{"compound": "La2AlO4", "space_group": "P21/c", "method": "DFT-r2SCAN", "cell volume [Å³]": 411.0, "number of atoms in the cell": 28}
{"compound": "trigonal Y₂GaAlN₄", "space_group": "P3m1, #156", "method": "DFT-r2SCAN", "cell volume [Å³]": 116.3, "number of formula units Z": 1}